Calculated properties

With r2SCAN shifted to the HSE06 gap, we obtain for rocksalt zinc oxide [Fm$\bar{3}$m] a photon energy at which the direct absorption coefficient reaches 10 μm⁻¹ of 4.36 eV, a direct absorption coefficient at 589 nm of 0.00 per μm and an ideal solar cell efficiency for a 0.5 μm thick absorber with direct absorption only of 0.0 %. With r2SCAN+rVV10 shifted to the HSE06 gap, we obtain for Rb2NaAlCl6 [Fm-3m] a photon energy at which the direct absorption coefficient reaches 10 μm⁻¹ of 7.48 eV, a direct absorption coefficient at 589 nm of 0.00 per μm and an ideal solar cell efficiency for a 0.5 μm thick absorber with direct absorption only of 0.0 %. With r2SCAN shifted to the HSE06 gap, we obtain for Y$_{3}$NaF$_{10}$ [Fm$\bar{3}$m] a photon energy at which the direct absorption coefficient reaches 10 μm⁻¹ of 9.59 eV, a direct absorption coefficient at 589 nm of 0.00 per μm and an ideal solar cell efficiency for a 0.5 μm thick absorber with direct absorption only of 0.0 %. Calculations on Fe$_{2}$Cu$_{3}$CaSb$_{2}$O$_{12}$ [Pn$\bar{3}$] with r2SCAN+U shifted to the HSE06 gap yield a photon energy at which the direct absorption coefficient reaches 10 μm⁻¹ of 3.59 eV, a direct absorption coefficient at 589 nm of 0.00 per μm and an ideal solar cell efficiency for a 0.5 μm thick absorber with direct absorption only of 2.0 %. Calculations on Mn3B7O13I [F-43c] with r2SCAN+U shifted to the HSE06 gap yield a photon energy at which the direct absorption coefficient reaches 10 μm⁻¹ of 6.15 eV, a direct absorption coefficient at 589 nm of 0.00 per μm and an ideal solar cell efficiency for a 0.5 μm thick absorber with direct absorption only of 0.0 %. Calculations on MgTl$_{6}$I$_{2}$Br$_{6}$ [Fm$\bar{3}$m] with r2SCAN+rVV10 shifted to the HSE06 gap yield a photon energy at which the direct absorption coefficient reaches 10 μm⁻¹ of 3.83 eV, a direct absorption coefficient at 589 nm of 0.00 per μm and an ideal solar cell efficiency for a 0.5 μm thick absorber with direct absorption only of 2.4 %. Calculations on K$_{2}$NiF$_{6}$ (potassium hexafluoronickelate(IV)) [Fm$\bar{3}$m] with r2SCAN+U shifted to the HSE06 gap yield a photon energy at which the direct absorption coefficient reaches 10 μm⁻¹ of 4.94 eV, a direct absorption coefficient at 589 nm of 0.00 per μm and an ideal solar cell efficiency for a 0.5 μm thick absorber with direct absorption only of 0.0 %. With r2SCAN+rVV10 shifted to the HSE06 gap, we obtain for ReFr$_{2}$Cl$_{6}$ [Fm$\bar{3}$m] a photon energy at which the direct absorption coefficient reaches 10 μm⁻¹ of 3.33 eV, a direct absorption coefficient at 589 nm of 0.00 per μm and an ideal solar cell efficiency for a 0.5 μm thick absorber with direct absorption only of 1.4 %. With r2SCAN+rVV10 shifted to the HSE06 gap, we obtain for YbKCs$_{2}$Br$_{6}$ [Fm$\bar{3}$m] a photon energy at which the direct absorption coefficient reaches 10 μm⁻¹ of 3.36 eV, a direct absorption coefficient at 589 nm of 0.00 per μm and an ideal solar cell efficiency for a 0.5 μm thick absorber with direct absorption only of 6.0 %. Calculations on PdFr$_{2}$H$_{6}$ [Fm$\bar{3}$m] with r2SCAN shifted to the HSE06 gap yield a photon energy at which the direct absorption coefficient reaches 10 μm⁻¹ of 4.84 eV, a direct absorption coefficient at 589 nm of 0.00 per μm and an ideal solar cell efficiency for a 0.5 μm thick absorber with direct absorption only of 0.0 %. With r2SCAN+U shifted to the HSE06 gap, we obtain for VCa$_{6}$O$_{8}$ [I4/mmm] a photon energy at which the direct absorption coefficient reaches 10 μm⁻¹ of 4.86 eV, a direct absorption coefficient at 589 nm of 0.00 per μm and an ideal solar cell efficiency for a 0.5 μm thick absorber with direct absorption only of 1.6 %. Calculations on SrMoO3 [P-1] with r2SCAN+U shifted to the HSE06 gap yield a photon energy at which the direct absorption coefficient reaches 10 μm⁻¹ of 1.75 eV and an ideal solar cell efficiency for a 0.5 μm thick absorber with direct absorption only of 20.4 %. With r2SCAN+rVV10 shifted to the HSE06 gap, we obtain for ReP$_{2}$H$_{8}$Br$_{6}$ [Fm$\bar{3}$m] a photon energy at which the direct absorption coefficient reaches 10 μm⁻¹ of 3.14 eV, a direct absorption coefficient at 589 nm of 0.00 per μm and an ideal solar cell efficiency for a 0.5 μm thick absorber with direct absorption only of 2.1 %. With r2SCAN+U shifted to the HSE06 gap, we obtain for Ta$_{2}$Ce$_{5}$O$_{12}$ [C2/m] a photon energy at which the direct absorption coefficient reaches 10 μm⁻¹ of 1.84 eV and an ideal solar cell efficiency for a 0.5 μm thick absorber with direct absorption only of 21.6 %. With r2SCAN shifted to the HSE06 gap, we obtain for TaPaTl$_{2}$O$_{6}$ [Fm$\bar{3}$m] a photon energy at which the direct absorption coefficient reaches 10 μm⁻¹ of 4.03 eV, a direct absorption coefficient at 589 nm of 0.00 per μm and an ideal solar cell efficiency for a 0.5 μm thick absorber with direct absorption only of 1.2 %.